At the r²SCAN with spin–orbit coupling level, holes in Ca<sub>3</sub>(BO<sub>3</sub>)P in P6<sub>3</sub>/mmc, No. 194 shows a Seebeck coefficient S at T = 900 K and doping concentration 1e+18 cm⁻³ of 838 μV K⁻¹, a Seebeck coefficient S at T = 900 K and doping concentration 1e+19 cm⁻³ of 640 μV K⁻¹, a Seebeck coefficient S at T = 900 K and doping concentration 1e+20 cm⁻³ of 441 μV K⁻¹ and a Seebeck coefficient S at T = 900 K and doping concentration 1e+21 cm⁻³ of 243 μV K⁻¹.

According to HSE06 with spin–orbit coupling, conduction electrons in copper scandium zirconium sulfide CuScZrS<sub>4</sub> in Imma, No. 74 has a Seebeck coefficient S at T = 900 K and doping concentration 1e+18 cm⁻³ of -349 μV K⁻¹, a Seebeck coefficient S at T = 900 K and doping concentration 1e+19 cm⁻³ of -307 μV K⁻¹ and a Seebeck coefficient S at T = 900 K and doping concentration 1e+20 cm⁻³ of -152 μV K⁻¹.